Calculated properties

Q: What does r2SCAN meta-GGA give for ordered Ga0.125Al0.875N (#8)?
A: The lattice thermal conductivity along the most conductive direction at room temperature (BTE, r2SCAN) is 147.19 W m⁻¹ K⁻¹.

Task: estimate the r2SCAN meta-GGA result for Na2AuP (#15).
Answer: lattice thermal conductivity along the most conductive direction at room temperature (BTE, r2SCAN) 2.69 W m⁻¹ K⁻¹